Computed values

crystal & space group & case & method & remark & result \\
\hline
monoclinic Sr5As2P6 & C2/m & - & r²SCAN+rVV10 & - & shear modulus 34 GPa; Young's modulus 83 GPa \\
tetragonal Hf2Zn & I4/mmm & - & DFT-r2SCAN & - & plasma energy 4.3 eV; root mean square Fermi speed 0.46 ×10⁶ m/s; states of both spins at Fermi level 0.66 per eV per atom; electron phonon coupling lambda 0.47; transport electron phonon coupling 0.50; phonon energy below which half of the transport coupling lies 12 meV \\
NaTl-type LiZn & Fd-3m & - & DFT-r2SCAN & - & mean interband ε2 from 800 to 2500 nm 22 \\
orthorhombic GeSe2 & Fdd2 & substitutional Ga on the Ge site, crystallographic site 8a located at 0, 0, 0 & r²SCAN+rVV10 with HSE06 band edges & further charges may be stable & transition level above valence band (0/-1) 0.77 eV; transition level below conduction band (0/-1) 1.71 eV \\